Computed values

With r²SCAN, we obtain for monoclinic Ca$_{3}$CuRhO$_{6}$ (C2/c, monoclinic) (600 K) a cubic anharmonicity of the forces at classical thermal amplitudes as a percentage of the harmonic term of 23, a 4ph percentage of the scattering rate of heat-carrying modes of 13 and a percentage of lattice thermal conductivity from wave-like tunnelling of 31. With r2SCAN+rVV10, we obtain for orthorhombic SrAl$_{2}$Se$_{4}$ (Cccm, orthorhombic) (300 K) a cubic anharmonicity of the forces at classical thermal amplitudes as a percentage of the harmonic term of 17, a 4ph percentage of the scattering rate of heat-carrying modes of 7 and a percentage of lattice thermal conductivity from wave-like tunnelling of 5. Calculations on orthorhombic DyCuS$_{2}$ (Pnma, orthorhombic) (300 K) with r²SCAN yield a cubic anharmonicity of the forces at classical thermal amplitudes as a percentage of the harmonic term of 22, a 4ph percentage of the scattering rate of heat-carrying modes of 18 and a percentage of lattice thermal conductivity from wave-like tunnelling of 9. With r2SCAN+U, we obtain for rhombohedral SrNi$_{2}$(AsO$_{4}$)$_{2}$ (R-3, rhombohedral) (300 K) a cubic anharmonicity of the forces at classical thermal amplitudes as a percentage of the harmonic term of 16 and a percentage of lattice thermal conductivity from wave-like tunnelling of 24.